r²SCAN+U+rVV10 gives rhombohedral NiNbF<sub>8</sub> (R3) a ΔH<sub>f</sub> of -2.70 eV atom⁻¹.
AM05 gives MgHfAu2 (Fm-3m) a ΔH<sub>f</sub> of -0.58 eV atom⁻¹.
GGA-PBEsol gives hexagonal Li<sub>5</sub>Pd (P-62m) a ΔH<sub>f</sub> of -0.16 eV atom⁻¹.
r²SCAN+rVV10 predicts that monoclinic SrSAt (C2/m) has a ΔH<sub>f</sub> of -1.64 eV atom⁻¹.
r2SCAN meta-GGA gives monoclinic Cs<sub>2</sub>KMn(CN)<sub>6</sub> (P2<sub>1</sub>/c) a ΔH<sub>f</sub> of -0.21 eV atom⁻¹.
r²SCAN+rVV10 gives C18H14BrNO (P21) a ΔH<sub>f</sub> of -0.05 eV atom⁻¹.
r2SCAN meta-GGA predicts that orthorhombic Cd<sub>2</sub>BeO<sub>3</sub> (Cmc2<sub>1</sub>) has a ΔH<sub>f</sub> of -1.75 eV atom⁻¹.
r2SCAN meta-GGA predicts that Sc2VGaC (P4/mmm) has a ΔH<sub>f</sub> of -0.65 eV atom⁻¹.
r2SCAN meta-GGA predicts that orthorhombic La<sub>3</sub>Ni<sub>3</sub>Si<sub>7</sub> (Amm2) has a ΔH<sub>f</sub> of -0.77 eV atom⁻¹.
r²SCAN+rVV10 predicts that monoclinic La<sub>6</sub>Sb<sub>2</sub>PTe<sub>3</sub> (C2/m) has a ΔH<sub>f</sub> of -1.78 eV atom⁻¹.
r2SCAN meta-GGA predicts that hexagonal Nb<sub>3</sub>VB<sub>8</sub> (P6/mmm) has a ΔH<sub>f</sub> of -0.75 eV atom⁻¹.
r²SCAN+rVV10 predicts that triclinic Zn(IO<sub>3</sub>)<sub>2</sub>·2H<sub>2</sub>O (P-1) has a ΔH<sub>f</sub> of -0.84 eV atom⁻¹.
vdW-DF3-opt1 gives monoclinic La<sub>2</sub>CuAgPt<sub>4</sub>Zn<sub>4</sub> (P2/m) a ΔH<sub>f</sub> of -0.64 eV atom⁻¹.
BEEF-vdW gives V5Te4 (I4/m) (remark: doubtful: it includes the strain energy of another functional's geometry) a ΔH<sub>f</sub> of -0.17 eV atom⁻¹.
r2SCAN meta-GGA predicts that Ta2MnPd9 (P4/mmm) has a ΔH<sub>f</sub> of -0.46 eV atom⁻¹.
r2SCAN meta-GGA predicts that tetragonal Ti<sub>3</sub>BiTe (P4/nmm) has a ΔH<sub>f</sub> of -0.38 eV atom⁻¹.
GGA-PBEsol predicts that monoclinic NiAg<sub>2</sub>Cu<sub>2</sub>Al<sub>5</sub> (Cm) has a ΔH<sub>f</sub> of -0.23 eV atom⁻¹.
r²SCAN+rVV10 predicts that Tl3Er2SbS6 (C2/m) has a ΔH<sub>f</sub> of -1.29 eV atom⁻¹.
r2SCAN meta-GGA gives trigonal Na<sub>3</sub>Al(BO<sub>3</sub>)<sub>2</sub> (P-3m1) a ΔH<sub>f</sub> of -2.51 eV atom⁻¹.
MS2 predicts that SrGeSSe (P4/mmm) has a ΔH<sub>f</sub> of -1.07 eV atom⁻¹.
DFT-LDA predicts that tetragonal MgNbPt<sub>2</sub> (P4/mmm) has a ΔH<sub>f</sub> of -0.79 eV atom⁻¹.
HSE06+D3 predicts that trigonal TlAgSe<sub>2</sub> (P-31m) has a ΔH<sub>f</sub> of 0.18 eV atom⁻¹.
WC gives tetragonal HfNiGeSi (P4/nmm) (remark: doubtful: it includes the strain energy of another functional's geometry) a ΔH<sub>f</sub> of -0.65 eV atom⁻¹.
HSE06 hybrid DFT predicts that trigonal MgCdBe<sub>2</sub>Te<sub>4</sub> (P3m1) has a ΔH<sub>f</sub> of -0.55 eV atom⁻¹.
r²SCAN+rVV10 predicts that orthorhombic LiSc<sub>2</sub>O<sub>3</sub> (Cmmm) has a ΔH<sub>f</sub> of -3.27 eV atom⁻¹.
WC predicts that monoclinic CdIn<sub>2</sub>S<sub>2</sub>Se<sub>2</sub> (C2) (remark: doubtful: it includes the strain energy of another functional's geometry) has a ΔH<sub>f</sub> of -0.56 eV atom⁻¹.
r2SCAN meta-GGA predicts that Co4Be2Ge3 (R-3m) has a ΔH<sub>f</sub> of -0.12 eV atom⁻¹.
r2SCAN meta-GGA predicts that BaCaSi4 (I-4m2) has a ΔH<sub>f</sub> of -0.37 eV atom⁻¹.
r²SCAN+rVV10 gives powellite (calcium molybdate) a ΔH<sub>f</sub> of -2.79 eV atom⁻¹. As measured, CaMoO4 (I41/a) has a formation enthalpy of -1546 kJ/mol, or -2.6705 eV/atom (powellite, tetragonal, 298 K).
r2SCAN meta-GGA gives tetragonal LuLi<sub>4</sub> (I4/m) a ΔH<sub>f</sub> of 0.12 eV atom⁻¹.
r2SCAN meta-GGA gives hexagonal Zr<sub>5</sub>BSb<sub>3</sub> (P6<sub>3</sub>/mcm) a ΔH<sub>f</sub> of -0.89 eV atom⁻¹.
r²SCAN+rVV10 gives orthorhombic CaSn<sub>4</sub>Se<sub>5</sub> (Immm) a ΔH<sub>f</sub> of -0.80 eV atom⁻¹.